crystal & symmetry & theory & result \\
\hline
AgCuAl3 & P3m1 & PBE+D3(BJ) & volume of the unit cell (Z = 1) 79.47 Å³ \\
CaB₂C₆ & Fmm2 & r2SCAN & volume of the unit cell (Z = 4) 410.4 Å³ \\
Zr₂V₂C₃ & C2/m & revTPSS & volume of the unit cell (Z = 2) 172.3 Å³; volume per atom 12.31 Å³ \\
MnP-type NiGe & - & PBEsol & volume of the unit cell 104.7 Å³; number of formula units Z 4 \\